compound	space group	system	method	E$_{vac}$ − E$_{VBM}$ [eV]
zinc indium tin arsenide ZnIn$_2$SnAs$_4$	I$\bar{4}$2m, #121	(101)-oriented surface, top layer half a plane of Zn, then As, from the bulk band edges	r2SCAN+rVV10	5.0